Q: What does r2SCAN give for orthorhombic Y8C2BiPb3 (space group Amm2, #38) (-0.8% biaxial strain in the (001) plane)?
A: The longest Bi bond length in the first coordination shell is 3.392 Å and the (001) out-of-plane strain is 0.321 %.

Task: estimate the HSE06 result for monoclinic BaAs2P (space group C2/m, #12).
Answer: computed bandgap 0.91 eV

Task: estimate the r2SCAN+rVV10 result for tetragonal Mg2CdZn2Se5 (magnesium cadmium zinc selenide) (space group I-4m2, #119) (remark: doubtful: it includes the strain energy of another functional's geometry).
Answer: formation energy from the elements -1.04 eV atom⁻¹

Task: estimate the r2SCAN+rVV10 result for orthorhombic intermetallic Ba4GaBi8 (space group Pmm2, #25).
Answer: centre of gravity of the occupied Bi 6s states with respect to the Fermi energy -10.68 eV, Bi 6p PDOS per atom integrated over occupied states 3.7 and centre of gravity of the occupied Bi 6p states with respect to the Fermi energy -2.21 eV

Q: What does HSE06+SOC give for rhombohedral TlLuS2 (thallium lutetium sulfide) (space group R-3m, #166)?
A: The thermoelectric power of the undoped crystal at 900 K with density-of-states scattering is 821 μV K⁻¹.

Q: What does r2SCAN give for orthorhombic RbHfF5 (rubidium hafnium fluoride) (space group Cmce, #64)?
A: The hole effective mass along the c axis is 17 m₀ and the b-axis hole effective mass is 20 m₀.

Task: estimate the r2SCAN result for SrCu3Si2 (space group C2/m).
Answer: V/N 16.7 Å^3/atom

Q: What does HSEsol, of the electrons alone, at long wavelengths give for monoclinic Tl5NdS4 (thallium neodymium sulfide) (space group C2/m, #12)?
A: The refractive index anisotropy (Δn) is 0.105 and the n is 2.921.

Q: What does r2SCAN give for monoclinic intermetallic LaHf2Cd3In6 (space group C2/m, #12)?
A: The frequency of the lowest Γ-point optical mode (negative values denote imaginary frequencies) is 61.07 cm⁻¹.

Q: What does r2SCAN give for orthorhombic intermetallic Mg5Pd2Pt (space group Pbam, #55)?
A: The mean Bader atomic volume of magnesium is 6.1 Å³, the mean Bader atomic volume of palladium is 33.7 Å³ and the mean Bader atomic volume of platinum is 37.1 Å³.

Task: estimate the r2SCAN result for PtZn7 (space group Fm-3m) (+1% biaxial strain in the (110) plane) (remark: doubtful: the k-mesh, or the interpolation on it, may be too coarse).
Answer: strain-induced change in total energy 1.366 meV atom⁻¹ and mean in-plane normal stress in the tension-positive convention 1.845 GPa

Task: estimate the HSE06 result for orthorhombic TaAlSi (tantalum aluminum silicide) (space group Pmn2_1, #31) (2 + 2 superlattice) (remark: doubtful: it includes the strain energy of another functional's geometry).
Answer: formation energy from the elements -0.29 eV atom⁻¹

Q: What does r2SCAN give for monoclinic CoNiAs4 (cobalt nickel arsenide) (space group P2/m, #10)?
A: The elastic stiffness constant C11 is 224 GPa, the elastic stiffness constant C12 is 124 GPa, the elastic stiffness constant C13 is 62.8 GPa, the elastic stiffness constant C22 is 187 GPa, the elastic stiffness constant C23 is 49.9 GPa and the elastic stiffness constant C33 is 322 GPa.

Q: What does r2SCAN+rVV10 give for cubic Mg2Ge(110) on a rhombohedral ZnSnO3(11-20) substrate?
A: The work of separation W_sep is 2.50 J/m², the shortest nearest-neighbor distance across the interface is 1.92 Å and the interface dipole is -1.19 eV.

Q: What does r2SCAN+rVV10 shifted to the HSE06 gap give for triclinic C14H13BrN2PdS (space group P-1, #2)?
A: The computed absorption onset relative to the band gap is 0.05 eV, the E_onset (direct absorption, α = 10/μm) is 2.52 eV, the 589 nm absorption coefficient due to k-conserving transitions is 0.00 per μm and the photovoltaic efficiency limit of a 0.5 μm film from direct optical transitions is 14.9 %.

Task: estimate the HSE06 result for Ta3ZrW2 (space group P4/mmm).
Answer: near-Fermi-level density of states (DOS, window half-width ≈ 0.2 eV) 0.796 states/eV per atom

Task: estimate the r2SCAN result for the (110) surface plane of orthorhombic Ca2ZnCrN4 (calcium zinc chromium nitride) (space group Pmn2_1, #31) (terminated by Zn over N).
Answer: computed band gap energy at the crystal face 1.18 eV

Task: estimate the PBEsol result for InAl3Sb2As2 (space group P3m1).
Answer: Hill-averaged shear modulus GH 26.72 GPa, modulus of elasticity (Hill average) 69.19 GPa, stiffness matrix element C11 92.88 GPa, stiffness matrix element C12 41.58 GPa, stiffness matrix element C13 30.60 GPa and stiffness matrix element C33 114.5 GPa

Q: What does r2SCAN give for orthorhombic Hf6Zr3N (hafnium zirconium nitride) (space group Cmc2_1, #36)?
A: The unscreened plasma frequency is 2.64 eV, the RMS Fermi velocity is 3.00 ×10⁵ m/s, the ρ0 × λ is 22.3 ×10⁻¹⁶ Ω m², the minimum plasma energy ħω_p is 2.25 eV, the ωp,max is 3.19 eV and the figure of merit ρλ along the optimal transport axis is 15.5 ×10⁻¹⁶ Ω m².

Q: What does r2SCAN give for orthorhombic intermetallic Ti3Mo (space group Immm, #71)?
A: The magnetic moment per atom is 0.00 Bohr magnetons per atom.

Q: What does r2SCAN give for hexagonal Ti4AuInC2 (titanium gold indium carbide) (space group P-6m2, #187)?
A: The density of states at the Fermi level with spin-orbit coupling is 0.73 per eV per atom.

Task: estimate the PBEsol result for rhombohedral MgZnO2 (magnesium zinc oxide) (space group R-3m, #166) (+5.4% shear strain between [0001] and [11-20]).
Answer: strain-induced change in total energy 6.045 meV atom⁻¹ and shear stress 3.745 GPa

Task: estimate the r2SCAN result for monoclinic intermetallic YMgAg4 (space group C2/m, #12).
Answer: CIELAB lightness 79, CIE 1976 a* coordinate 3, b* (CIELAB color) 4 and C* value in CIELAB color space 5

Q: What does r2SCAN+rVV10 give for the triclinic Sb8Se9S3 (012) surface (space group P-1, #2) (terminated by SeS over 4 Sb)?
A: The out-of-plane displacement of outer selenium atoms (positive away from the slab centre) is -0.06 Å and the out-of-plane displacement of outer sulfur atoms (positive away from the slab centre) is -0.22 Å.